Calculated properties

Crystal & Symmetry & Case & Functional & Remark & Result \\
\hline
Ca$_2$ZnSbAs & P2$_1$/m & 300 K & r2SCAN+rVV10 & - & cubic anharmonic force as a percentage of the harmonic force at classical thermal displacements 21; 100 × τ$_{4ph}$⁻¹/τ$_{total}$⁻¹ for heat-carrying modes 8; percentage contribution of tunneling to thermal conductivity 6 \\
RhPd$_4$In$_5$ & P4/mmm & - & DFT (r2SCAN) & - & absorption cross section per unit volume of a small sphere in water from 400 to 700 nm 28 μm²/μm³; absorption cross section per unit volume of a small sphere in water from 700 to 1350 nm 5.1 μm²/μm³ \\
Ti$_3$Pd$_4$Sb$_4$ & I$\bar{4}$2m & - & r2SCAN with spin–orbit coupling & The undoped crystal's own electrons and holes change the coefficient by 10 μV/K or more up to 10¹⁸ per cm³ at 600 K and up to 10¹⁹ at 900 K, and the second set's often at heavier doping and lower temperature too. Those values hang on the gap, and on giving electrons and holes the same relaxation time & thermopower of the undoped material at 600 K assuming DOS-proportional scattering 68 μV/K; thermopower of the undoped material at 900 K assuming DOS-proportional scattering 78 μV/K \\
cotunnite-type europium(II) chloride & - & 300 K & r2SCAN+rVV10 & - & κ$_{ph}$ 0.85 W/m-K; isotopically pure lattice thermal conductivity 0.85 W/m-K; polycrystalline lattice thermal conductivity (100 nm grain size) 0.74 W/m-K; thermal diffusivity of the lattice 0.52 mm²/s; constant-volume volumetric heat capacity ρc_v 1.62 MJ/(m³ K); heat-capacity-weighted phonon–phonon linewidth in per cent of frequency 5.4 \\
RaGdSi$_4$N$_7$ & P6$_3$mc & 155Gd nuclear gamma resonance (NGR) spectrum & DFT (r2SCAN) & - & Gd isomer shift relative to the SmPd$_3$ source 0.38 mm/s; quadrupole coupling eQV_zz at the Gd site -1.54 mm/s; principal EFG component V$_{zz}$ at the Gd site -3.49 ×10²¹ V/m²; asymmetry parameter of the electric field gradient at Gd 0.00 \\
Cmcm NiB(110) on I41/amd TiO2(101) & - & - & r2SCAN+rVV10 with HSE06 band edges & this method failed a lab check: a barrier's change between two metals on one substrate & n-type SBH 0.25 eV; p-type SBH 3.34 eV \\
Sr₂ScAlS₅ & Cmc2₁ & - & DFT (r2SCAN) & signs depend on the cell's orientation & second-harmonic generation coefficient d32 3.67 pm/V; second-harmonic generation coefficient d31 -3.41 pm/V; second-harmonic generation coefficient d33 1.70 pm/V \\
Ti$_8$AlSb$_2$ & C2/m & - & DFT (r2SCAN) & - & principal EFG component V$_{zz}$ at the Al site -0.65 ×10²¹ V/m²; asymmetry parameter of the electric field gradient at Al 0.15; absolute value of the nuclear quadrupole coupling constant of aluminum 2.29 MHz; highest ν$_{NQR}$(Al) 0.684 MHz; principal EFG component V$_{zz}$ at the Sb site 6.01 ×10²¹ V/m²; asymmetry parameter of the electric field gradient at Sb 0.20 \\
tetragonal CaMoO$_4$(001) with a cubic LiBr(100) overlayer & - & - & r2SCAN+rVV10 & - & work of separation W$_{sep}$ 0.653 J m-2; shortest interatomic distance across the interface 2.03 Å; interface dipole Δ 0.252 eV \\
Sr$_3$NiFe$_2$O$_9$ & P$\bar{3}$m1 & - & r2SCAN+U & - & ε$_1$ at 633 nm 2.7; imaginary part of the dielectric function at 633 nm 4.2 \\
ferroelectric tin thiohypodiphosphate & - & using the r²SCAN-relaxed structure & G0W0 from HSE06 & - & computed smallest direct band-gap energy E$_g$,dir 3.51 eV \\
Ta$_5$Cr$_4$Fe & P4/mmm & - & DFT (r2SCAN) & - & Bader partial charge averaged over Ta sites 0.41 e; Bader partial charge averaged over Cr sites -0.30 e; Bader partial charge averaged over Fe sites -0.88 e \\